Calculated properties

| Compound | Theory | (V_compound − V_elements)/V_elements [%] | Enthalpy of formation [eV/atom] | Reaction energy for formation from competing phases [eV/atom] |
|---|---|---|---|---|
| CuBi with Au on 2 of 12 Cu sites | r2SCAN | -6.08 | 0.0682 | 0.082 |